First-principles data

Crystal; Space group; Method; Remark; Result
GaAl₃As₂PSb; Pm; GGA-PBEsol; -; "volume of the conventional unit cell 189.3 Å³; number of formula units Z 1"
ScSb; F-43m; HSE06+D3; -; cell volume V (Z = 4) 272.2 Å³
Bi₃O₄Cl; C2/c; BEEF-vdW; -; conventional cell volume (Z = 4) 650.9 Å³
CsLiGa₂S₄; I-4; GGA-PBEsol; -; unit cell volume (16 atoms) 393.7 Å³
Si11C; Cm; MEAM (force field); -; unit cell volume (Z = 2) 440.9 Å³
ZrGa₈; I4/mmm; PET-OMat-S (machine-learned potential); -; unit cell volume (Z = 2) 330.2 Å³
w-BN; -; GGA-PBE; -; "unit cell volume 23.86 Å³; number of formula units Z 2"
SnO₂; P6₃mc; LDA; -; unit cell volume (Z = 2) 74.58 Å³
BaSrCuO₂Se; I4/mmm; r2SCAN+SOC; -; "cell volume (Z = 4) 456.7 Å³; volume per atom 19.03 Å³"
Sr₃Pd₄Sn₄; Immm; r²SCAN; -; unit-cell volume (Z = 2) 570.0 Å³
LaNi3PtGa6; Amm2; SevenNet-0 (machine-learned potential); -; cell volume (22 atoms) 351.8 Å³
Cu₉Ta₈O₂₄; C2/m; r²SCAN; -; "volume of the conventional unit cell 1122 Å³; number of formula units Z 2; volume per atom 13.68 Å³"
SnGe; Cm; HSE; -; "cell volume 461.8 Å³; number of formula units Z 8"
PbSe₂; Pnnm; HSE; -; "cell volume 193.3 Å³; number of formula units Z 2; volume per atom 32.22 Å³"
NbRuRhCu; Pmmm; TM; -; unit cell volume (Z = 1) 55.80 Å³
InGa₅Al₂N₈; Cm; PET-MAD-S 1.6 (machine-learned potential); -; unit cell volume (32 atoms) 371.5 Å³
Co8BC3; C2/m; HSE; doubtful; "cell volume V 223.4 Å³; number of atoms in the cell 24"
Nb₂MoTe₂Se₄; R3m; r2SCAN+rVV10; -; "volume of the conventional unit cell (hexagonal axes) 634.5 Å³; number of atoms in the cell 27"
Pt₅Al₂Ge; Pbam; r²SCAN; -; "unit-cell volume 237.6 Å³; number of formula units Z 2"
HgBe₃Te₄; I-42m; r2SCAN+rVV10; -; "cell volume 400.5 Å³; number of formula units Z 2"
RaYInO₄; Pca2₁; HSE; -; "conventional cell volume (Z = 4) 459.8 Å³; volume per atom 16.42 Å³"
C₅HfN₈; I-4; GGA-PBEsol; -; volume of the unit cell (28 atoms) 249.7 Å³
LiNbN₂; R-3m; LDA; -; "cell volume (hexagonal axes) 144.7 Å³; number of atoms in the cell 12"
ZrSiC₂; P6₃mc; GGA-PBE; -; "cell volume V 107.9 Å³; number of atoms in the cell 8; volume per atom 13.49 Å³"
ordered FrI₀.₅Br₂.₅; R-3m; r2SCAN+rVV10; -; volume of the conventional unit cell (hexagonal axes, 24 atoms) 922.1 Å³
B1 HfN; -; GGA-PBEsol; -; "unit cell volume 91.21 Å³; number of atoms in the cell 8"
Fe₃Pt; P4/mbm; r²SCAN; -; "unit cell volume 105.0 Å³; number of atoms in the cell 8; volume per atom 13.12 Å³"
Ti6CuSn2; P-62m; r²SCAN; -; "unit cell volume 159.4 Å³; number of atoms in the cell 9"
MgZn₄O₅; I4/mmm; GGA-PBEsol; -; "cell volume 192.8 Å³; number of formula units Z 2"
YTiNbO₆; P2₁/c; LDA; -; "volume of the conventional unit cell 405.0 Å³; number of formula units Z 4; volume per atom 11.25 Å³"
CoSO; P3m1; PBE+D3(BJ); -; cell volume V (3 atoms) 35.39 Å³
WMo₂MnB₄; Amm2; r²SCAN; -; "unit-cell volume 159.5 Å³; number of formula units Z 2"